Calculated properties

Compound, Space group, System, Functional, Result
In6TeO12, "R-3, #148", -, r2SCAN, lattice thermal conductivity in its best direction at 300 K by the Boltzmann equation in r2SCAN 6.02 W/(m K)
ReGaSi, "P4/nmm, #129", temperature: 300, r2SCAN, lattice thermal conductivity in its best direction at 300 K by the Boltzmann equation in r2SCAN 17.08 W/(m K); mean lattice thermal conductivity with one isotope of each element at 300 K by the Boltzmann equation in r2SCAN 15.41 W/(m K); share of the heat-carrying phonons' scattering that is by four-phonon collisions at 300 K by the Boltzmann equation in r2SCAN 6.0 %; free path beyond which half of the heat is carried at 300 K by the Boltzmann equation in r2SCAN 30.8 nm; lattice thermal conductivity along a at 300 K by the Boltzmann equation in r2SCAN 17.08 W/(m K); lattice thermal conductivity along b at 300 K by the Boltzmann equation in r2SCAN 17.08 W/(m K)
Y2TeS2, "Immm, #71", -, r²SCAN+rVV10, lattice thermal conductivity in its best direction at 300 K by the Boltzmann equation in r2SCAN 5.84 W/(m K)
Cd4BeSe5, "I-4, #82", -, r2SCAN, lattice thermal conductivity in its best direction at 300 K by the Boltzmann equation in r2SCAN 4.51 W/(m K)
MgCdS2, "P-4m2, #115", -, r2SCAN, lattice thermal conductivity in its best direction at 300 K by the Boltzmann equation in r2SCAN 13.08 W/(m K)
half-Heusler TiNiSn, F-43m, -, r2SCAN, lattice thermal conductivity in its best direction at 300 K by the Boltzmann equation in r2SCAN 17.69 W/(m K)
CuGa5S8, P-42m, -, r2SCAN, lattice thermal conductivity in its best direction at 300 K by the Boltzmann equation in r2SCAN 10.58 W/(m K)
Mg2ZnS3, Cmc21, "temperature: 300, grain: 20", r2SCAN, lattice thermal conductivity in its best direction at 300 K by the Boltzmann equation in r2SCAN 16.20 W/(m K); mean lattice thermal conductivity with one isotope of each element at 300 K by the Boltzmann equation in r2SCAN 15.07 W/(m K); share of the heat-carrying phonons' scattering that is by four-phonon collisions at 300 K by the Boltzmann equation in r2SCAN 9.5 %; free path beyond which half of the heat is carried at 300 K by the Boltzmann equation in r2SCAN 106.8 nm; lattice thermal conductivity along a at 300 K by the Boltzmann equation in r2SCAN 13.18 W/(m K); lattice thermal conductivity along b at 300 K by the Boltzmann equation in r2SCAN 14.02 W/(m K)